Calculated properties

Crystal  Symmetry  Theory  Result
monoclinic Al1 Cs1 P2 Se7  C2  r²SCAN+rVV10  unit cell volume (22 atoms) 631.8 Å³
La2Fe2I  P63/mmc  r²SCAN+rVV10  cell volume 266.3 Å³; number of formula units Z 2
monoclinic Ge1 S4 Se2 Sn2  C2/m  r²SCAN+D3(BJ)  unit-cell volume (Z = 2) 415.9 Å³; volume per atom 23.11 Å³
monoclinic MgGa2SnN4 (magnesium gallium tin nitride)  Pc  DFT-r2SCAN  conventional cell volume 201.3 Å³; number of atoms in the cell 16; volume per atom 12.58 Å³
Cr3Si-type Nb3Pt  -  DFT-PBE  cell volume V 139.2 Å³; number of formula units Z 2
HfMoN2  P-6m2  RPBE  unit cell volume (Z = 1) 44.13 Å³; volume per atom 11.03 Å³
orthorhombic Pt2InAs (platinum indium arsenide)  Pmn21  DFT (LDA)  volume of the unit cell (8 atoms) 139.6 Å³; volume per atom 17.45 Å³
SmSI  R-3m  rev-vdW-DF2  unit cell volume (hexagonal axes) 583.1 Å³; number of atoms in the cell 18
β-CdH2O2  -  r²SCAN+rVV10  cell volume V (5 atoms) 48.57 Å³; volume per atom 9.714 Å³
rhombohedral N1 S2 Ta2  R-3m  r²SCAN+rVV10  unit cell volume (hexagonal axes, Z = 3) 232.1 Å³
monoclinic Mg3Cd2HgS6 (magnesium cadmium mercury sulfide)  C2/m  DFT-PBEsol  cell volume 573.6 Å³; number of formula units Z 2; volume per atom 23.90 Å³
Sr6AsN2Cl3  C2/m  r²SCAN+rVV10  volume of the conventional unit cell 607.9 Å³; number of formula units Z 2; volume per atom 25.33 Å³
orthorhombic ScAgSe2 (scandium silver selenide)  P212121  SevenNet-l3i5+D3(BJ) (machine-learned potential)  unit-cell volume 348.6 Å³; number of atoms in the cell 16
orthorhombic B2 Cs1 O6 Sb1  Pna21  DFT-r2SCAN  unit-cell volume (40 atoms) 542.4 Å³
monoclinic MoRuGe2 (molybdenum ruthenium germanide)  P21  DFT (LDA)  unit cell volume 115.3 Å³; number of atoms in the cell 8
InGaTe2  P3m1  MACE-MPA-0+D3(BJ) (machine-learned potential)  unit cell volume 255.6 Å³; number of formula units Z 2
Si3GeSn2  P3m1  GFN1-xTB (tight binding)  conventional cell volume (12 atoms) 306.7 Å³
Pt2AgCu5  P4/mmm  DFT-PBEsol  unit cell volume 103.8 Å³; number of formula units Z 1
hexagonal Ca3NiAl3Si2 (calcium nickel aluminum silicide)  P-62m  DFT-PBEsol  unit-cell volume 171.5 Å³; number of formula units Z 1
Ta2WMo5  Fmmm  PET-OMat-S (machine-learned potential)  volume of the conventional unit cell 523.5 Å³; number of formula units Z 4
cubic Fe-Ru compound FeRu7  Fm-3m  DFT-PBEsol  conventional cell volume (32 atoms) 418.0 Å³
D023-ZrGa3  -  rSCAN  volume of the conventional unit cell (Z = 4) 271.0 Å³
Cu2Te  P4/nmm  r²SCAN+rVV10+SOC  unit cell volume (6 atoms) 101.6 Å³
cubic Na-Ca-Cd-Bi compound NaCaCdBi  F-43m  SCAN+rVV10  cell volume V (16 atoms) 439.2 Å³
Mg2La2Ag3AuIn2  C2  SevenNet-0 (machine-learned potential)  unit cell volume 483.9 Å³; number of formula units Z 2; volume per atom 24.19 Å³
Mo2MnB2  P4/mbm  DFT-PBE  volume of the conventional unit cell 106.1 Å³; number of atoms in the cell 10; volume per atom 10.61 Å³
rhombohedral Na3Pu3VS8 (sodium plutonium vanadium sulfide)  R-3m  DFT-r2SCAN  cell volume (hexagonal axes, 45 atoms) 1073 Å³
ScRhCu2  P42/mmc  DFT-r2SCAN  volume of the conventional unit cell (Z = 2) 113.1 Å³
orthorhombic Br4 K3 Nb1 O2  Amm2  r²SCAN+rVV10  conventional cell volume (Z = 2) 514.6 Å³
Rb2CuVS4  Fddd  DFT-PBEsol  volume of the conventional unit cell 1648 Å³; number of formula units Z 8; volume per atom 25.76 Å³
rhombohedral Fe-Co-Ni compound Fe2Co2Ni  R3m  MACE-MPA-0 (machine-learned potential)  unit-cell volume (hexagonal axes) 171.7 Å³; number of atoms in the cell 15; volume per atom 11.45 Å³
rhombohedral Bi3AlSe6 (bismuth aluminum selenide)  R3m  r²SCAN+D3(BJ)+SOC  conventional cell volume (hexagonal axes) 805.9 Å³; number of formula units Z 3